Calculations on substitutional Li on the Ca site in ordered CaGe₀.₅Si₀.₅N₂ (I-4) (2a site at x = 0, y = 0, z = 0, in equilibrium with the competing phases the host would decompose into) with r²SCAN with HSE06 band edges (remark: further charges may be stable) yield a ΔHf (EF = E_VBM + Eg/2) of 0.06 eV.

With DFT (LDA), we obtain for Na6Ga2As3P (Cm) (remark: doubtful: it relaxed to a cell whose proportions differ from the given one's by over 8%) a me* of 0.56 m_e.